First-principles data

## bilayer with ZrNI on top of Mo$_{0.75}$W$_{0.25}$S$_2$
r²SCAN+rVV10 results
interlayer binding energy: 16.56 meV/Å^2
interlayer separation: 3.562 Å
interfacial dipole step ΔV: -0.11 eV

## PuSrN$_2$ (P6$_3$/mmc)
r²SCAN results
electron DOS effective mass: 2.4 m₀
conduction band effective density of states N$_c$ at 300 K: 9e+19 cm⁻³
separation between the lowest conduction band and the next one of the same spin: 0.05 eV
exchange splitting between the conduction band minima of the two spin channels: 0.49 eV
hole effective mass m$_h$*: 1.3 m₀
hole DOS effective mass: 1.9 m₀

## NpCrTl$_2$O$_8$ (Cmmm)
r²SCAN shifted to the HSE06 gap results
a-axis refractive index at 589 nm: 2.68
refractive index along the b axis at 589 nm: 2.24
n (E ∥ c, λ = 589 nm): 2.58

## AlCuBa (Pnma)
r²SCAN results
E$_{form}$: -0.11 eV per atom

## Pr2SiO4(CN2) (P-1)
r²SCAN results
low-frequency dielectric constant: 11.9

## Ta6Ru6SiTe23 (Cm), (100) surface, slab: large
RPBE results
CO adsorption energy (RPBE): 0.16 eV

## CdMgSi$_2$As$_4$ (I$\bar{4}$), (001) slab, terminated by a half-occupied layer of As over MgSi, from the bulk band edges
r²SCAN results
E$_{vac}$ − E$_{CBM}$: 3.96 eV

## HfCrBa$_2$O$_6$ (I4/mmm)
r²SCAN + SOC results
Cr orbital magnetic moment (spin quantization axis along a): -0.048 Bohr magnetons

## IrSrF$_6$ (C2/m)
r²SCAN results
minimum Ir–F interatomic distance: 1.92 Å
minimum Sr–F interatomic distance: 2.61 Å

## Co$_6$OF$_{11}$ (Amm2)
r²SCAN+U results
44 component of the elastic stiffness tensor in Voigt notation: 5.6 GPa
55 component of the elastic stiffness tensor in Voigt notation: 45.6 GPa
66 component of the elastic stiffness tensor in Voigt notation: 39.8 GPa

## cubic Ca(111)/rhombohedral InSe(0001) junction
r²SCAN+rVV10 results
shortest interatomic distance across the interface: 2.84 Å
interface dipole barrier: -2.50 eV

## AgAsS (Pnma)
r²SCAN results
silver electric field gradient (V$_{zz}$): 3.64 ×10²¹ V/m²
Ag quadrupolar asymmetry parameter η$_Q$: 0.88
arsenic electric field gradient (V$_{zz}$): -14.9 ×10²¹ V/m²
As quadrupolar asymmetry parameter η$_Q$: 0.46
magnitude of the As quadrupole coupling constant: 112 MHz
highest As NQR frequency: 57.8 MHz

## Sn$_3$As$_2$Te$_6$ (R$\bar{3}$m)
r²SCAN+rVV10 results
arsenic electric field gradient (V$_{zz}$): -3.18 ×10²¹ V/m²
As quadrupolar asymmetry parameter η$_Q$: 0.00
magnitude of the As quadrupole coupling constant: 23.9 MHz
highest As NQR frequency: 12.0 MHz

## Sn2GeTe3 (Pm)
r²SCAN+rVV10 results
V/N: 30.7 Å³/atom

## CuRh$_5$Sc$_2$B$_2$ (P4/mbm), lithium substitutional on copper (Li$_{Cu}$), 1/4 substitution
vdW-DF2 results
density of states within about 0.4 eV of the Fermi energy: 0.473 states/eV per atom

## AlInAg$_2$Te$_4$ (I$\bar{4}$)
HSE06 + SOC results
intrinsic a-axis conductivity normalised by the relaxation time τ at 900 K: 0.0011 ×10¹⁸ per Ω m s
intrinsic σ/τ along c at 900 K: 0.0010 ×10¹⁸ per Ω m s

## In$_2$Ba$_3$P$_4$ (C2/c), chromium substitutional on indium (Cr$_{In}$)
r²SCAN+rVV10 with HSE06 band edges results
unpaired electron number in the q = +1 state: 2
unpaired electron number in the q = 0 state: 3
unpaired electron number in the q = -1 state: 4
unpaired electron number in the q = -2 state: 5

## GaRuPdHf (F$\bar{4}$3m)
rMS-RPBEl results
E$_{form}$: -0.68 eV per atom

## eta-carbide-type Cu$_2$Ti$_4$O
r²SCAN results
rms vibrational amplitude of titanium along a single axis at T = 0 K: 0.041 Å
rms vibrational amplitude of copper along a single axis at T = 0 K: 0.041 Å
rms vibrational amplitude of oxygen along a single axis at T = 0 K: 0.052 Å

## kremersite ((NH$_4$)$_2$FeCl$_5$·H$_2$O)
r²SCAN+U+rVV10 results
E$_{form}$: -0.85 eV per atom

## ZnSr$_2$AsN (P2$_1$/m), negative charge carriers (e⁻)
r²SCAN + SOC results
remark: The undoped crystal's own electrons and holes change the coefficient by 10 μV/K or more up to 10¹⁸ per cm³ at 900 K, and the second set's often at heavier doping and lower temperature too. Those values hang on the gap, and on giving electrons and holes the same relaxation time. r2SCAN usually makes a gap too narrow
maximum power factor per unit relaxation time (PF/τ) at 300 K: 15 ×10¹⁰ W/(m K² s)
maximum power factor per unit relaxation time (PF/τ) at 600 K: 32 ×10¹⁰ W/(m K² s)
maximum power factor per unit relaxation time (PF/τ) at 900 K: 46 ×10¹⁰ W/(m K² s)

## PbIrCsH$_6$ (P3m1)
r²SCAN shifted to the HSE06 gap results
ordinary refractive index at 589 nm: 2.39
n (E ∥ c, λ = 589 nm): 2.05

## WIr on InGaP2(110)
r²SCAN results
specific interface energy γ$_i$: 1.00 J/m²

## In$_5$Au$_3$Ag$_3$Cu (P3m1)
HSE results
E$_{form}$: -0.04 eV per atom

## a-Lu$_{0.6}$P$_{0.4}$O$_{1.16}$N$_{0.5}$ in contact with 4H-SiC
dielectric-dependent PBE0 results
remark: a learned potential made the glass
computed insulator band gap: 5.73 eV

## Ta3Ir3Bi2 (Cm)
r²SCAN+rVV10 results
ρ: 15.45 g/cm^3
decomposition energy (negative if stable): 45 meV atom⁻¹
atomization energy per atom: 7.05 eV per atom
total DOS at the Fermi energy: 0.56 per eV per atom

## zinc-blende ZnS, +6.75% shear deformation between [110] and [001]
HSE results
computed E$_g$: 3.05 eV
measured: unstrained ZnS (cubic, F-43m): band gap 3.68 eV (298 K)

## BaLaB12 (P4/mmm)
r²SCAN results
bulk modulus: 166 GPa

## Ac$_2$OC$_2$N$_4$ (C2/c)
r²SCAN + SOC results
SOC-induced valence-band spin splitting: 0.00 meV
VB spin-splitting coefficient α: 0.00 eV Å
spin-splitting energy ΔE (CB): 0.00 meV
conduction-band spin-splitting coefficient α: 0.00 eV Å

## LiNb3O8 (Cm), at 300 K
r²SCAN results
intragranular κ$_{lat}$ along the a axis (grain size 100 nm): 1.9 W/m-K
intragrain lattice thermal conductivity along b for a grain size of 100 nm: 4.4 W/m-K
κ$_L$ along c in a single 100 nm grain: 2.0 W/m-K

## Nb$_2$Pt$_3$S$_8$ (P$\bar{3}$m1)
r²SCAN+D3(BJ) results
computed E$_g$: 1.70 eV

## lithium hexafluorostannate (P$\bar{3}$1m)
r²SCAN results
number of 5s electrons per tin atom in filled states: 0.5
DOS-weighted average of E − E$_{VBM}$ over occupied Sn 5s states: -5.18 eV
number of 5p electrons per tin atom in filled states: 0.7
DOS-weighted average of E − E$_{VBM}$ over occupied Sn 5p states: -2.88 eV
number of 2p electrons per fluorine atom in filled states: 5.7
DOS-weighted average of E − E$_{VBM}$ over occupied F 2p states: -1.26 eV